Calculated properties

[PBEsol+DMFT at 600 K with a fixed double counting] hexagonal Zr9Mo4O3 (space group P6_3/mmc, no. 194): magnetic-ion share of the DMFT DOS at the gap edge where that share is smaller (0 if gapless or if a wide band sets the gap) = 0.00 %
[r2SCAN+rVV10] Ni2Bi3 (space group R-3c): bulk modulus B = 88 GPa
[r2SCAN+rVV10 with HSE06 band edges] GeSeS (space group P21/c), Dy on Ge's site (remark: 4f levels left out): (1+/0) defect level above the top of the valence band = 0.85 eV, (1+/0) defect level below the bottom of the conduction band = 1.76 eV, (0/1−) defect level above the top of the valence band = 0.89 eV, (0/1−) defect level below the bottom of the conduction band = 1.73 eV
[HSE] monoclinic BaZnB2O5 (space group C2, no. 5): theoretical min. direct gap = 5.87 eV, theoretical SOC-corrected band gap = 5.38 eV, calculated density = 4.20 g/cm3, energy above the convex hull of competing phases = 3 meV per atom
[r2SCAN+rVV10] In2Bi (space group P63/mmc): calculated density = 8.58 g/cm3, cohesive energy of the solid = 2.59 eV atom⁻¹, Fermi-level density of states = 0.42 per eV per atom
[r2SCAN+rVV10 and r2SCAN] orthorhombic ordered Hg0.5Zn0.5Se (space group Pna2_1, no. 33): largest longitudinal piezoelectric stress constant = 0.29 C m⁻², maximum longitudinal piezoelectric strain coefficient = 5.2 pC/N, maximum piezoelectric strain constant in shear = 10.4 pC/N, unsigned hydrostatic piezo coefficient dh = 1.3 pC/N, max. longitudinal piezo voltage constant g = 38.1 mV m/N, highest thickness coupling coefficient k_t² = 0.6 %
[r²SCAN] Er5Au2Bi (space group I4/mcm), (001) surface, ending in 2 Er over ErAu2: E_vac − EF = 3.02 eV
[GGA-PBEsol] rhombohedral RbK2LaBr6 (space group R3, no. 146), +1% (0001) biaxial strain: lowest zone-center optical phonon frequency (negative if imaginary) = 36.04 cm-1, average high-frequency dielectric constant = 2.722, orientationally averaged refractive index in the long-wavelength limit = 1.650, Δn (ne − no) = -0.005